Calculated properties

compound, space group, case, observed, theory, remark, result
IrCo7, "Fm-3m, no. 225", -, -, optB86b-vdW, -, computed E_gap 0.0 eV
LaYCu2O2Se2, P4mm, -, -, DFT-r2SCAN, signs depend on the cell's orientation, ionic Pockels coefficient r33 -1.06 pm/V; ionic Pockels coefficient r13 0.65 pm/V; ionic Pockels coefficient r51 -0.93 pm/V
TaNTe, "R-3m, no. 166", -, -, DFT-HSE06, -, computed E_gap 0.0 eV
Fe2Pd2Ni3, "C2/m, no. 12", -0.8% equibiaxial strain in (001), -, SOGGA, -, net spin moment 1.2 μ_B/atom
B20 PtAl, -, -, -, HSE06+D3, -, volume 14 Å³/atom
W2VMo, Fm-3m, -, -, DFT-HSE06, -, lowest zone-center optical phonon frequency (negative if imaginary) 172.0 cm-1
VSbF2, C2/m, -, -, r²SCAN+U+rVV10, -, volume 18 Å³/atom
MnSnF4, "C2, no. 5", -, -, DFT-HSE06, -, computed E_gap 4.5 eV
Y6P2NS3, "C2/m, no. 12", -, -, DFT-r2SCAN, -, ε2 at 3 eV excluding the intraband (Drude) term 3.8; ε2 at 5 eV excluding the intraband (Drude) term 6.6
MgRhGa, "I4mm, no. 107", -, -, DFT-r2SCAN, -, elastic constant C11 162 GPa; elastic constant C12 111 GPa; elastic constant C13 72.7 GPa; elastic constant C33 110 GPa; elastic constant C44 86.6 GPa; elastic constant C66 66.7 GPa
ZrPtCu4, F-43m, -, -, DFT-r2SCAN, -, resistivity ρ at 300 K 21 μΩ·cm
LaAuGa2, "R-3m, no. 166", -3% equibiaxial strain in (0001), -, DFT-r2SCAN, -, electronic DOS in a window of about ±0.2 eV centered on the Fermi energy 0.457 states/eV per atom; average Fermi velocity 6.121 10⁵ m/s; strain energy Es 22.91 meV/atom; average in-plane stress (σxx + σyy)/2 (tensile > 0) -5.656 GPa
BaCa2LaAg4, "R-3m, no. 166", "K_Ba defect, substitution level 1/4", -, DFT-PBEsol, -, electronic DOS in a window of about ±0.4 eV centered on the Fermi energy 0.683 states/eV per atom
CsTiO6Br, "P312, no. 149", -, -, r²SCAN+D3(BJ), -, "lowest zone-center optical phonon frequency (negative if imaginary) 59.63 cm-1; relative permittivity εr (electronic contribution, averaged over directions) 3.696; isotropically averaged refractive index n(λ → ∞) 1.923"
SnO2, "Cc, no. 9", -, SnO2 (P42/mnm): band gap 3.6 eV (bulk), DFT (LDA), -, computed E_gap 2.3 eV
marcasite-type RuP2, Pnnm, -, -, r²SCAN with spin–orbit coupling, "The undoped crystal's own electrons and holes change the coefficient by 10 μV/K or more up to 10¹⁸ per cm³ at 600 K and up to 10¹⁹ at 900 K, and the second set's often at heavier doping and lower temperature too. Those values hang on the gap, and on giving electrons and holes the same relaxation time. r2SCAN usually makes a gap too narrow. HSE06 gives these bands a gap of 1.05 eV", intrinsic conductivity per unit relaxation time (σ/τ) at T = 300 K 2.1e-05 ×10¹⁸ per Ω m s; intrinsic conductivity per unit relaxation time (σ/τ) at T = 600 K 0.026 ×10¹⁸ per Ω m s; intrinsic conductivity per unit relaxation time (σ/τ) at T = 900 K 0.37 ×10¹⁸ per Ω m s